First-principles data

[HSE06] monoclinic MnN2F2 [C2/m, No. 12]: computed minimum direct energy gap = 5.26 eV
[r2SCAN] SrMg2Cu2Sn2 [R-3m]: mean Bader charge on strontium atoms = 1.39 e, mean Bader charge on magnesium atoms = 1.52 e, mean Bader charge on copper atoms = -0.70 e, mean Bader charge on tin atoms = -1.52 e
[r2SCAN] orthorhombic Sc4As3S [Cmmm, No. 65]: electron-phonon interaction constant λel-ph = 0.19, partial λ of the lowest three phonon branches relative to λ_tot = 8 %, superconducting Tc = 0.00 K, superconducting Tc from anisotropic theory = 0.00 K, electronic specific heat coefficient γ including electron-phonon enhancement = 5.3 mJ/(K² mol of formula units), total DOS at the Fermi level (both spins) = 0.24 per eV per atom
[r2SCAN+rVV10] Ga2TeSeS [Cc]: maximum phonon frequency = 357 1/cm, highest Γ-point LO phonon wavenumber = 357 1/cm, average phonon frequency = 169 1/cm, equivalent Debye temperature for the first phonon frequency moment = 324 K, maximum phonon gap = 21 1/cm, vibrational zero-point energy = 31.4 meV/atom